Computed values

r2SCAN+rVV10 gives triclinic C₂₀H₁₂FIO₂S (P-1, #2) a cell volume per atom of 11.2 Å³/atom.
DFT (PBEsol) gives rhombohedral MgCd₃SSe₃ (R3m, #160) (+1% biaxial strain in the (0001) plane) a lowest zone-centre optic mode frequency (negative when imaginary) of 29.20 cm-1.
PBEsol+DMFT at 600 K with a fixed double counting predicts that monoclinic Ni₂Pd₃ (C2/m, #12) has a magnetic-ion character at the poorer band edge in DMFT, set to 0 if gapless or if a wide band determines the gap of 0.00 %.
DFT (r2SCAN) predicts that orthorhombic La₃AtO₇ (Cmcm, #63) has an electron effective mass mn* (density of states) of 4.3 m₀, a NC (300 K) of 2.2e+20 cm⁻³, an energy separation to the next conduction band of 0.39 eV, a hole mass of 1.7 m₀, a hole density-of-states effective mass of 1.6 m₀ and a 300 K effective density of valence-band states NV of 5.3e+19 cm⁻³.
r2SCAN shifted to the HSE06 gap gives orthorhombic La₃TiO₄Cl₅ (Pnma, #62) a n∞ of 1.98, an optical dielectric constant of 3.90, a RI at 589 nm of 2.01, a long-wavelength refractive-index anisotropy of 0.052, a birefringence at 589 nm of 0.058 and an Abbe number (νd) of 36.
r2SCAN+rVV10 gives Ag(111) on Al2O3(0001) (corundum structure) (remark: this method failed a lab check: a work of adhesion's change between two substrates) an interfacial work of separation of 0.910 J m⁻², an adhesion energy Wad (capped at twice the metal's surface energy) of 0.910 J m⁻² and a contact angle θ of 105 deg. When Ag on Al2O3 (a-Al2O3) is measured, the work of adhesion is 0.323 J/m² (liquid metal).
DFT (r2SCAN) gives orthorhombic Mg₅In₃ (Cmmm, #65) a product of resistivity and electron mean free path along the least favourable axis of 11.3 ×10⁻¹⁶ Ω m².
DFT (r2SCAN) gives a (100) slab of tetragonal MnRh₂Sb (8.2 Å film) a surface energy σ of 1.42 J m⁻².